Computed values

When Ti₂CoPt₂CuZn₂ (P4̄m2) is calculated with r2SCAN, the principal EFG component Vzz at the Ti site is -0.54 ×10²¹ V/m², the ηQ(Ti) is 0.74, the abs(CQ) for Ti is 3.21 MHz, the highest pure quadrupole resonance frequency of titanium is 0.649 MHz, the principal EFG component Vzz at the Co site is 0.08 ×10²¹ V/m² and the ηQ(Co) is 0.00.

We ran r2SCAN+U+rVV10 shifted to the HSE06 gap on Fr₂WI₆ (Fm3̄m) and found that its 589 nm absorption coefficient due to k-conserving transitions is 5.9 per μm and its ideal PCE at 0.5 μm absorber thickness (direct transitions only) is 24.1 %.

When Ca₂MnN₂ (C2/m) is calculated with r2SCAN, the E_above_hull is 25 meV/atom, the atomization energy per atom is 4.34 eV atom⁻¹ and the volumetric mass density is 3.48 g/cc.

We ran r2SCAN on LiNb3O8 (Cm) (at 300 K) and found that its lattice thermal conductivity is 3.5 W/(m K), its isotopically pure lattice thermal conductivity is 3.5 W/(m K), its κL at 100 nm grain size is 2.8 W/(m K), its lattice thermal diffusivity is 1.5 mm²/s, its volumetric heat capacity at constant volume is 2.35 MJ/(m³ K) and its heat-capacity-weighted mean anharmonic linewidth relative to frequency (%) is 5.6.

We ran r2SCAN with HSE06 band edges on Ni on V's site in Sr2VN3 (C2/c) (in the growth that favours it most) (remark: further charges may be stable) and found that its formation energy (charge +2, Fermi level at VBM) is 0.65 eV, its formation energy (charge +1, Fermi level at VBM) is 1.28 eV, its formation energy (charge -1, Fermi level at VBM) is 4.28 eV, its formation energy (charge -2, Fermi level at VBM) is 5.84 eV and its formation energy (charge -3, Fermi level at VBM) is 8.40 eV.

When ordered Mg₀.₂₅Cd₀.₇₅ (Pmmn) is calculated with PBEsol (remark: doubtful), the refractive index at 589 nm is 1.356.

When SrMoF₆ (P312) ((112̄0) biaxial strain, ε = +0.8%) is calculated with AM05, the volume is 16.4 A^3/atom.

We ran r2SCAN on N 1s core-level photoemission in wurtzite InN (P6₃mc) (reference: TiN, in space group 225) and found that its core-level binding energy referenced to the VBM is 395.02 eV, its XPS chemical shift is -2.15 eV, its initial-state component of the XPS chemical shift is -2.11 eV and its relaxation contribution to the binding energy shift is -0.04 eV.

When FeWO4Cl (P4/nmm) is calculated with HSE06, the largest magnitude of the magnetisation integrated over one Fe-centred atomic sphere is 3.98 μB and the largest magnitude of the magnetisation integrated over one Cl-centred atomic sphere is 0.10 μB.

We ran HSE06 on a missing O atom in CaSc₂O₄ (Cmcm) (Wyckoff site 4c, atomic coordinates 0, 0.45, 0.25) (remark: further charges may be stable) and found that its (2+/+) thermodynamic transition level above the valence band edge is 3.04 eV, its (2+/+) thermodynamic transition level below the conduction band edge is 1.45 eV, its (+/0) thermodynamic transition level above the valence band edge is 4.41 eV and its (+/0) thermodynamic transition level below the conduction band edge is 0.07 eV.

We ran r2SCAN with HSE06 band edges on H at an interstitial site in SrZrF₆ (Cmme) (at the defect's most favorable μ limit) and found that its formation energy (charge +1, Fermi level at VBM) is -3.60 eV, its formation energy (charge 0, Fermi level at VBM) is 3.31 eV and its formation energy (charge -1, Fermi level at VBM) is 8.73 eV.

We ran WC on Sr₂MnMgO₂Se₂ (Cm) and found that its theoretical electronic band gap is 1.69 eV.

We ran r2SCAN on the (001) surface of TiNbSn (Cmcm) (ending in TiNbSn over TiNbSn) and found that its tensile surface stress τ averaged over in-plane directions is 2.1 N/m.

We ran HSE06 on Ta at the Nb position in η-Nb₃Cr₃C (sublattice concentration 1/12) and found that its substitution energy E_sub is -0.24 eV.

We ran r2SCAN on WFeSi (F4̄3m) (remark: may be too low, without LO-TO splitting) and found that its maximum phonon frequency is 446 1/cm.

We ran r2SCAN and r2SCAN+rVV10 on KZnSb (P6₃/mmc) and found that its static dielectric constant κ is 12.4.